* MgMn6P4 (space group P-6m2): r²SCAN D$_{calc}$ 5.62 g/cc, E$_{hull}$ (compound itself excluded from the hull) 25 meV/atom, cohesive energy 3.72 eV atom⁻¹, electronic DOS g(E$_F$) 0.41 per eV per atom
* Th3In (space group Pm-3m): r²SCAN D$_{calc}$ 11.06 g/cc, E$_{hull}$ (compound itself excluded from the hull) -12 meV/atom, cohesive energy 5.28 eV atom⁻¹, electronic DOS g(E$_F$) 0.97 per eV per atom
* half-Heusler ZrIrSb: r²SCAN D$_{calc}$ 10.61 g/cc, E$_{hull}$ (compound itself excluded from the hull) -350 meV/atom, cohesive energy 6.23 eV atom⁻¹
* La$_4$Mg$_3$Ni (space group #123): r²SCAN D$_{calc}$ 4.93 g/cc
* MoPt2-type VPt$_2$: r²SCAN D$_{calc}$ 16.78 g/cc, E$_{hull}$ (compound itself excluded from the hull) -40 meV/atom, cohesive energy 5.96 eV atom⁻¹, electronic DOS g(E$_F$) 0.55 per eV per atom
* Ge$_{0.2}$P$_{0.1}$Te$_{0.18}$Se$_{0.52}$ glass: r²SCAN+rVV10 (remark: a learned potential made the glass) material density 4.36 g/cc
* ClF5 (space group Pnma): r²SCAN D$_{calc}$ 2.34 g/cc, E$_{hull}$ (compound itself excluded from the hull) 7 meV/atom, cohesive energy 1.61 eV atom⁻¹
* RhSbTeO6 (space group P21): r²SCAN+rVV10 D$_{calc}$ 6.70 g/cc, E$_{hull}$ (compound itself excluded from the hull) 25 meV/atom, cohesive energy 4.39 eV atom⁻¹
* ordered CdS0.2Te0.2Se0.6 (space group #1): HSE D$_{calc}$ 5.415 g/cc, average nearest-neighbor distance 2.626 Å, a 6.177 Å, cell length b 7.554 Å, unit-cell edge length c 7.562 Å, average bond length from Te to its 4 closest atoms 2.815 Å
* ThPdSi (space group P63mc): r²SCAN D$_{calc}$ 9.54 g/cc, E$_{hull}$ (compound itself excluded from the hull) -36 meV/atom, cohesive energy 5.89 eV atom⁻¹, electronic DOS g(E$_F$) 0.31 per eV per atom
* Li3MgNiZn3P4 (space group P-43m): r²SCAN D$_{calc}$ 3.83 g/cc, E$_{hull}$ (compound itself excluded from the hull) 119 meV/atom, cohesive energy 2.97 eV atom⁻¹, electronic DOS g(E$_F$) 0.35 per eV per atom
* Cs2AgTaS4 (space group Fddd): r²SCAN+rVV10 D$_{calc}$ 4.46 g/cc, E$_{hull}$ (compound itself excluded from the hull) -13 meV/atom, cohesive energy 4.43 eV atom⁻¹
* Pt$_2$TiO$_6$ (space group #136): r²SCAN D$_{calc}$ 9.17 g/cc, E$_{hull}$ (compound itself excluded from the hull) 8 meV/atom, cohesive energy 5.19 eV atom⁻¹
* Ni$_{12}$Cu$_2$Al$_{13}$Ge$_2$ (space group #164): r²SCAN D$_{calc}$ 6.22 g/cc, E$_{hull}$ (compound itself excluded from the hull) 42 meV/atom, cohesive energy 4.61 eV atom⁻¹, electronic DOS g(E$_F$) 0.30 per eV per atom
* MoCo$_2$Zn$_2$ (space group #65): r²SCAN (remark: elastically unstable) D$_{calc}$ 8.57 g/cc
* RuIr$_2$O$_7$ (space group #9): r²SCAN+rVV10 D$_{calc}$ 9.47 g/cc, E$_{hull}$ (compound itself excluded from the hull) 30 meV/atom, cohesive energy 5.13 eV atom⁻¹, electronic DOS g(E$_F$) 0.44 per eV per atom